{"compound": "L12 Fe3Pt", "space_group": "Pm-3m", "method": "MEAM (force field)", "unit cell volume (Z = 1) [Å³]": 50.44}
{"compound": "Co3FeGe", "space_group": "Cmcm", "method": "r²SCAN", "volume of the conventional unit cell (Z = 4) [Å³]": 229.1, "volume per atom [Å³]": 11.45}
{"compound": "NiTaTi", "space_group": "Fddd", "method": "GGA-PBE", "unit cell volume (48 atoms) [Å³]": 735.8}
{"compound": "Al3Cu", "space_group": "Pm-3m", "method": "PET-OMat-S (machine-learned potential)", "unit cell volume (Z = 1) [Å³]": 60.16, "volume per atom [Å³]": 15.04}
{"compound": "RbNaZnTe2", "space_group": "Cmc21", "method": "r2SCAN+rVV10", "cell volume V [Å³]": 738.4, "number of formula units Z": 4}
{"compound": "Al2BeO6Si", "space_group": "P2_1/c", "method": "r²SCAN", "unit cell volume (40 atoms) [Å³]": 340.8}
{"compound": "C6H16O4P2", "space_group": "P-1", "method": "HSE06+D3", "unit cell volume [Å³]": 245.3, "number of atoms in the cell": 28, "volume per atom [Å³]": 8.762}
{"compound": "BiCa3I2MgP", "space_group": "Pm", "method": "GGA-PBEsol", "conventional cell volume (8 atoms) [Å³]": 247.0}